Y2Ti2Si3 (space group Cmcm) was studied in DFT-r2SCAN, where its cell volume V (28 atoms) equals 546.0 Å³.

Th3P2N2 (space group R-3m) was studied in DFT-r2SCAN, where its cell volume V (hexagonal axes, 21 atoms) equals 454.6 Å³.

Ta2N2PI (space group Pc) was studied in DFT-PBE, where its unit-cell volume (Z = 2) equals 249.4 Å³ and its volume per atom equals 20.79 Å³.

Within DFT-r2SCAN, MoSiC2 (space group R3m) is found to have a unit-cell volume (hexagonal axes, Z = 3) of 139.4 Å³ and a volume per atom of 11.62 Å³.

Li3IrF7 (space group Cm) was studied in DFT-r2SCAN, where its cell volume equals 269.5 Å³ and its number of atoms in the cell equals 22.

In2TeS5 (space group Pnma) was studied in r2SCAN+rVV10, where its unit cell volume (32 atoms) equals 763.5 Å³.

TaMo2CN2 (space group P3m1) was studied in PET-MAD-S 1.6 (machine-learned potential), where its cell volume V (6 atoms) equals 62.95 Å³.

Eu4Sb2O (space group I4/mmm) was studied in MACE-MPA-0 (machine-learned potential), where its unit cell volume equals 405.4 Å³ and its number of atoms in the cell equals 14.

Within RPBE, β-gallium mononitride is found to have a volume of the conventional unit cell (8 atoms) of 96.28 Å³.

Within r2SCAN+U, Cs4FeMo3O12 (space group Cc) is found to have a unit-cell volume (80 atoms) of 1671 Å³ and a volume per atom of 20.89 Å³.

Within optPBE-vdW, Cu3SbTe2S2 (space group Cmm2) is found to have a cell volume of 395.0 Å³, a number of atoms in the cell of 16 and a volume per atom of 24.69 Å³.

Hf2V3In4 (space group P6_3/mcm) was studied in DFT-PBE, where its volume of the conventional unit cell equals 356.9 Å³, its number of formula units Z equals 2 and its volume per atom equals 19.83 Å³.

Within HSE06+D3, beta-uranyl oxide (remark: it relaxed far from the starting structure) is found to have a volume of the conventional unit cell of 566.0 Å³ and a number of formula units Z of 10.

CSi5 (space group C222) was studied in MS0, where its unit cell volume (Z = 4) equals 393.5 Å³ and its volume per atom equals 16.39 Å³.

Within DFT-r2SCAN, ScZr6TiB16 (space group P6/mmm) is found to have a conventional cell volume (24 atoms) of 241.0 Å³ and a volume per atom of 10.04 Å³.

Sn2HfS3Se3 (space group P3m1) was studied in r2SCAN+D3(BJ)-ATM, where its cell volume equals 221.6 Å³, its number of formula units Z equals 1 and its volume per atom equals 24.63 Å³.

Within r2SCANh, α-gallia (space group R-3c) is found to have a volume of the conventional unit cell (hexagonal axes) of 286.2 Å³ and a number of formula units Z of 6.

Within SevenNet-0 (machine-learned potential), La2NiS (space group Cmcm) is found to have a unit-cell volume of 403.9 Å³ and a number of formula units Z of 4.

Mg8O7(OH)2 (space group P-1) was studied in r2SCAN+rVV10, where its volume of the unit cell (19 atoms) equals 168.2 Å³.

Within MACE-MPA-0 (machine-learned potential), Rh2NiZn3 (space group P4/mmm) is found to have a volume of the unit cell (Z = 1) of 79.87 Å³ and a volume per atom of 13.31 Å³.

CsKNa2Te2 (space group P4mm) was studied in DFT-PBEsol, where its unit cell volume equals 221.6 Å³ and its number of formula units Z equals 1.

Within r2SCAN+rVV10, SnSe7 (space group P1) is found to have a conventional cell volume of 2054 Å³ and a number of formula units Z of 9.

Within HISS+SOC, TaGeSi (space group Cmmm) is found to have a conventional cell volume of 180.6 Å³ and a number of formula units Z of 4.

K2MgS2 (space group Ibam) was studied in DFT-r2SCAN, where its volume of the conventional unit cell (Z = 4) equals 552.2 Å³.

YIrP (space group P2_13) was studied in DFT-r2SCAN, where its cell volume (Z = 4) equals 229.0 Å³.

Within Stillinger-Weber (force field), CdHgZn3Te5 (space group Imm2) is found to have a unit cell volume of 609.2 Å³ and a number of formula units Z of 2.

Within DFT-r2SCAN, LiGdPtGe2 (space group I-4m2) is found to have a cell volume (10 atoms) of 178.8 Å³ and a volume per atom of 17.88 Å³.

Pt3CuAg2 (space group P-3m1) was studied in DFT-r2SCAN, where its volume of the conventional unit cell (12 atoms) equals 182.6 Å³.

stannite CZGeS (space group I-42m) was studied in DFT-PBEsol, where its cell volume equals 292.9 Å³ and its number of atoms in the cell equals 16.

K3NaMg2Pb2 (space group Pm) was studied in DFT-r2SCAN, where its conventional cell volume equals 303.9 Å³ and its number of formula units Z equals 1.

La3LuO6 (space group P3m1) was studied in DFT-r2SCAN, where its unit cell volume (Z = 1) equals 155.0 Å³.

LiOH (space group P4/nmm) was studied in RPBE (remark: it relaxed far from the starting structure), where its conventional cell volume equals 71.52 Å³, its number of formula units Z equals 2 and its volume per atom equals 11.92 Å³.